Calculated properties

compound, symmetry, functional, remark, magnetic moment [μB per formula unit]
NbCu, P4/nmm, r²SCAN+rVV10, -, 0.00
CuZn₂GaSe₄, No. 17, r²SCANh, -, 0.00
GdGa, Cmcm, r2SCAN meta-GGA, -, 7.7
Sc2FeGa3, P63/mmc, r2SCAN meta-GGA, -, 0.00
CaFeH₃, No. 221, DFT (PBE), -, 1.03
KMgCoFe₃O₈, No. 143, HSE06 hybrid DFT, -, 20.00
WReSe₂Te₂, No. 156, r2SCAN meta-GGA, another spin order may be lower, 1.00
KIF₄, No. 140, DFT (PBE), -, 0.00
Mo3VS4Se4, P3m1, PBE+D3(BJ), another spin order may be lower, 0.82
TiV₉O₂₅, No. 2, HSE06 hybrid DFT, the magnetic order is undecided, 1.00
Rb₃CuZn₂Mo₄O₁₆, No. 122, r2SCAN meta-GGA, -, 0.00
NaLu₂AgO₄, No. 164, r2SCAN meta-GGA, -, 0.00